NiCaSiN (space group P4/nmm, #129) / r2SCAN / permittivity at 633 nm (ε1): 4.6 / permittivity at 633 nm (ε2): 6.1
CaAc2RhO6 (space group P21/c) / r2SCAN / calculated least direct gap: 0.21 eV / calculated band gap with spin-orbit coupling: 0.20 eV